Within DFT (r2SCAN), Sr3Si4 in No. 136 is found to have an energy above the hull (EAH) of 20 meV atom⁻¹, an atomisation energy per atom of 3.91 eV/atom and a D_calc of 3.28 g cm⁻³.

Within r2SCAN+rVV10 shifted to the HSE06 gap, NaLiPb2Cl6 in R3 is found to have a long-wavelength index of refraction of 1.92, an electronic part of the relative permittivity (ε_el) of 3.70, a refractive index n (λ = 589 nm) of 1.98, a double refraction at long wavelengths of 0.030, an optical anisotropy Δn (589 nm) of 0.034 and an Abbe's number of 24.